Calculated properties

## ScAlN₂(010) on top of tetragonal MoO₂(001)
r2SCAN+rVV10 results
remark: this method missed its lab check
film material's bulk static relative permittivity normal to the interface: 9.84
bulk ε_∞ of the film material along the surface normal: 5.24

## Ca(OH)₂(0001) on top of hexagonal Co(0001)
r2SCAN+rVV10 results
remark: this method missed its lab check
film material's bulk static relative permittivity normal to the interface: 4.34
bulk ε_∞ of the film material along the surface normal: 2.49

## YOF(0001) on top of single-layer MoS₂
r2SCAN+rVV10 results
remark: this method missed its lab check
film material's bulk static relative permittivity normal to the interface: 11.3
bulk ε_∞ of the film material along the surface normal: 3.11

## BeO(101̄0) on top of Ir(100)
r2SCAN+rVV10 results
remark: this method missed its lab check
film material's bulk static relative permittivity normal to the interface: 6.71
bulk ε_∞ of the film material along the surface normal: 2.95

## Pnma YScO3(001) on Pnma SrRuO3(100)
r2SCAN+rVV10 results
remark: this method missed its lab check
film material's bulk static relative permittivity normal to the interface: 23.9
bulk ε_∞ of the film material along the surface normal: 4.44